First-principles data

With r²SCAN, we obtain for a V_Eu⁰ center in EuMgSi (Pnma, No. 62) (Eu-rich limit) a formation energy without structural relaxation of 2.86 eV and a total magnetic moment change ΔM of -8.9 Bohr magnetons.
With r²SCAN, we obtain for Ba2Ca3Sr3 (Pmmm, No. 47) an electric field gradient Vzz at Ba of -1.04 ×10²¹ V/m², a quadrupole asymmetry parameter for barium of 0.79, a Ba quadrupolar coupling constant CQ (absolute value) of 5.91 MHz and a highest-frequency Ba NQR line of 3.24 MHz.
Calculations on BaV6O11 (P63/mmc) with GGA-PBE yield an a of 5.831 Å and a lattice parameter c of 13.313 Å.
With r2SCAN with HSE06 band edges, we obtain for a C_O center in O8Te3Zn2 (C2/c, No. 15) (8f (0.24, 0.52, 0.46)) (remark: further charges may be stable) a transition level (4+/2+) above Ev of 1.59 eV and a transition level (4+/2+) below Ec of 3.16 eV.